Computed values

Crystal	Symmetry	System	Method	Remark	Result	experiment
Sn3NaK3Se8	P4/nbm, no. 125	-	RPBE	-	calculated energy gap 1.56 eV	Sn3NaK3Se8 (tetragonal): band gap 2.2 eV
Ta5VN10	Amm2	-	HSE06	doubtful: it includes the strain energy of another functional's geometry	enthalpy of mixing ΔH_mix from the Cmcm end members Ta3N5 and V3N5 43.92 meV atom⁻¹	-
RuFeTaSc	P4mm, no. 99	-	r2SCAN	-	average Bader charge of Sc 1.47 e; average Bader charge of Ta 1.07 e; average Bader charge of Fe -1.07 e; average Bader charge of Ru -1.48 e	-
Mg2C (dimagnesium carbide)	Fm-3m, no. 225	-	SevenNet-0+D3(BJ) (machine-learned potential)	-	lowest q = 0 optical phonon frequency ν_opt (minus sign if imaginary) 353.9 cm⁻¹	-
10H-ZnS	P63mc	-0.8% biaxial strain in the (0001) plane	HSE06	-	calculated minimum direct energy gap 3.430 eV	unstrained ZnS (zinc blende, F-43m): band gap 3.68 eV (direct, bulk)
Fm-3m NaF(100)/P-43m Cu3NbSe4(110) interface	-	-	r2SCAN+rVV10	-	interfacial work of separation 0.354 J m-2; shortest interatomic distance across the interface 1.99 Å; dipole potential step across the interface -1.55 eV	-
Ag2S3	Fdd2	(100) surface, 12.0 Å film	HSE06	-	calculated energy gap 1.95 eV	-
Pt2BaGeSi	P4/nmm, no. 129	-	r2SCAN	-	mass density 10.4 g/cc	-
Zn(NO3)2 (zinc nitrate)	R3, no. 146	-	r2SCAN+rVV10	-	electron effective mass 1.30 m₀	-
Mg3WN4	Pmn21	W on Mg's site, site 4b at 0.25 0.33 0.5	HSE06	-	(+1/0) CTL above the VBM 3.24 eV; (+1/0) CTL below the CBM 1.58 eV; (0/-1) CTL above the VBM 4.17 eV; (0/-1) CTL below the CBM 0.66 eV; (-1/-2) CTL above the VBM 4.28 eV; (-1/-2) CTL below the CBM 0.55 eV	-
Li2HfF6 (lithium hexafluorohafnate)	P-31m, no. 162	Li_i, at the defect's most favorable μ limit	r2SCAN with HSE06 band edges	-	formation energy E_f of the defect with charge +1 for a Fermi level at the top of the valence band -6.64 eV; formation energy E_f of the defect with charge 0 for a Fermi level at the top of the valence band 2.37 eV	-
C16H14CuO6	P21/c, no. 14	-	r2SCAN+rVV10	-	principal EFG component Vzz at the Cu site -16.9 ×10²¹ V/m²; (Vxx − Vyy)/Vzz at the Cu site 0.45; magnitude of CQ(Cu) 90.0 MHz; maximum copper nuclear quadrupole resonance (NQR) frequency 46.5 MHz	-